DFT results

Compound, Symmetry, Case, Method, Result
(010) orthorhombic dimanganese boride surface, -, -, r2SCAN meta-GGA, E_ads(H) from r2SCAN -0.81 eV; E_ads(N) from r2SCAN -1.20 eV; difference in adsorption energies (H minus N) at the r²SCAN level 0.39 eV
Zr4AlSi, #97, -, r2SCAN meta-GGA, E_ads(H) from r2SCAN -1.26 eV
Zr5Si3N, P63/mcm, (11-22) surface, r2SCAN meta-GGA, E_ads(H) from r2SCAN -1.23 eV
(001) ordered HfSn0.5Si0.5 surface, #51, slab: large, r2SCAN meta-GGA, E_ads(H) from r2SCAN 0.31 eV